rev-vdW-DF2 run on rhombohedral YGaCCl2 (R3m) finished: net magnetic moment = 0.00 μB/atom
r²SCAN+rVV10 run on InHfS3Cl (Pmma) finished: hole mass in the heaviest direction = 8.00 mₑ, holes' distance to the next band at their edge = 0.33 eV, electrons' least distance to the next band, among the states near their edge = 0.00 eV, holes' least distance to the next band, among the states near their edge = 0.03 eV, mean hole mass within the layers = 0.36 mₑ
PET-OMAD-S (machine-learned potential) run on tetragonal SnGeSi4 (I-4m2) finished: lowest optical phonon at the zone centre (negative if imaginary) = 70.56 cm⁻¹, mean lattice thermal conductivity at 300 K = 27.08 W/(m K), lattice thermal conductivity across the c axis at 300 K = 31.57 W/(m K), mean lattice thermal conductivity at 300 K with a single isotope of each element = 29.75 W/(m K)
DFT (r2SCAN) run on SnGe (F-43m), -1.6% biaxial strain in the (001) plane finished: volume = 28.2 Å³/atom
DFT (r2SCAN) run on rhombohedral Li2Mg2Ga5Al (R3m) finished: share of sunlight that a flat surface absorbs = 38 %, plasmonic quality −ε1/ε2 at 300 nm = 1.61, reflectance at 300 nm = 77 %, transmittance of daylight through a film 10 nm thick = 8 %, contrast of the reflectance between polarisations at 300 nm = 3 points, ratio of the second-greatest to the greatest of the three principal plasma energies = 1
DFT (r2SCAN) run on rock-salt ZrC, sheared by +3.38% between the [110] and [001] axes finished: electron-phonon coupling constant λ = 0.194, electrons' mean free path at 300 K = 20.67 nm
DFT (r2SCAN) run on cubic Lu3PbB (Pm-3m) finished: theoretical band gap = 0.00 eV
DFT (r2SCAN) run on gamma-TiAl, +3% isotropic strain within the (001) plane finished: lowest optical phonon at the zone centre (negative if imaginary) = 281.4 cm⁻¹, resistivity from phonons at 300 K (in the basal plane) = 17.07 μΩ cm, resistivity from phonons at 300 K (along c) = 27.70 μΩ cm, electron-phonon coupling constant λ = 0.428, electrons' mean free path at 300 K = 5.287 nm; vs experiment: unstrained TiAl (phase not stated): resistivity = 48.5 μΩ cm (fused sample)
DFT (r2SCAN) run on cubic Ti3In (Pm-3n) finished: logarithmic mean energy of the phonons that couple in r2SCAN = 18.0 meV, London penetration depth without defects in r2SCAN = 90 nm, coherence length without defects in r2SCAN = 64 nm, spread of the superconducting gap over the Fermi surface in r2SCAN = 33 %, product of λ and the phonons' mean square energy in r2SCAN = 255 meV²
r²SCAN+U run on tetragonal CaMnO2 (P42/mmc) finished: volume = 12.3 Å³/atom
DFT (LDA) run on tetragonal TiHfCN (P4/mmm) finished: density of states within about 0.2 eV of the Fermi level = 0.279 states/eV per atom, mean Fermi velocity = 6.951 10⁵ m/s
DFT (r2SCAN) run on orthorhombic Eu2RuGe (Amm2) finished: density = 7.86 g/cm³, energy above competing phases = 133 meV/atom, cohesive energy = 4.02 eV/atom, states at Fermi level = 0.95 per eV per atom
DFT (PBE) run on rhombohedral Be2TiGeO6 (R3) finished: static dielectric constant = 17.2
DFT (r2SCAN) run on rhombohedral WPo3O9 (R-3) finished: density = 8.71 g/cm³, energy above competing phases = 45 meV/atom, cohesive energy = 4.50 eV/atom
DFT (r2SCAN) run on tetragonal Ba5HgGe2 (I4/mcm) finished: volume = 40.5 Å³/atom
VASP (PBEsol with hybrid band edges) run on CuGaSe2, doped with 10^18.5 cm⁻³ Mg, grown at 550 °C with anion share 1 and copper share 0.7 finished: log10 of the holes per cm³ = 17.32